Simulation summary

We ran DFT-r2SCAN on Li3NdY2Se6 (space group C2/m) and found that its unit-cell volume is 571.4 Å³, its number of formula units Z is 2 and its volume per atom is 23.81 Å³.

When CdSbSe2I (space group C2/m) is calculated with SevenNet-0 (machine-learned potential), the unit-cell volume (Z = 4) is 631.1 Å³.

We ran DFT-PBEsol on MoBaO4 (space group P2_1/m) and found that its unit-cell volume is 202.1 Å³ and its number of formula units Z is 2.

When CuKO2 (space group I4_1/amd) is calculated with r2SCAN+U, the unit-cell volume is 622.1 Å³ and the number of formula units Z is 8.